Computed values

FrPtTeO6 [P312, trigonal] by r2SCAN => hull distance 6 meV per atom, electronic density of states at the Fermi level N(EF) 0.09 per eV per atom, bare electronic specific heat coefficient γ 1.98 mJ/(mol K²), mass per unit volume 6.42 g/cc, formation energy per atom including spin-orbit coupling -1.021 eV per atom
Co5Si3 [Cmmm, orthorhombic] by PBEsol+DMFT => Sommerfeld parameter γ 21.304 mJ/(mol K²)